Simulation summary

r2SCAN+rVV10 predicts that SrZnO$_{2}$(001) deposited on ilmenite-type CaSnO$_{3}$(0001) has a work of separation of 0.879 J/m², a shortest distance across of 2.26 Å and an interface dipole of 2.30 eV.
LDA predicts that a neutral Al vacancy (VAl) (site 3 of 3) in tetragonal AgAl$_{5}$ (P4/mmm) (Al-rich case, periodic cell with 24 atoms) (remark: doubtful: it includes the strain energy of another functional's geometry) has a formation energy of 0.74 eV.
r2SCAN+rVV10 shifted to the HSE06 gap gives triclinic C$_{16}$H$_{22}$N$_{2}$ (P$\bar{1}$) a refractive index at long wavelengths of 1.75, an electronic permittivity of 3.06, a refractive index at 589 nm of 1.79, a birefringence at long wavelengths of 0.298, a birefringence at 589 nm of 0.351 and a Abbe number of 23.
HSE predicts that monoclinic K$_{3}$Pm$_{2}$YSe$_{6}$ (C2/m) (remark: 4f levels left out) has a calculated band gap of 2.67 eV.